crystal	symmetry	case	functional	result
cubic Ag$_{3}$AuSe$_{2}$	I4$_{1}$32, No. 214	H interstitial, optimal growth conditions for forming the defect	r2SCAN with HSE06 band edges	formation energy with the Fermi level at midgap 1.47 eV
trigonal Rb$_{3}$LiMn$_{2}$Cl$_{9}$	P-3m1, No. 164	-	r2SCAN+U+rVV10	Mn magnetic moment 4.18 μB
HoAs(100) (Fm-3m)/Ba$_{5}$Ta$_{4}$O$_{15}$(0001) (P-3m1) stack	-	-	r2SCAN+rVV10	shortest distance across the interface 2.43 angstrom; interfacial dipole energy 2.09 eV
hexagonal Mn$_{5}$N	P-6m2, No. 187	-	PBEsol	heat of formation -0.19 eV atom⁻¹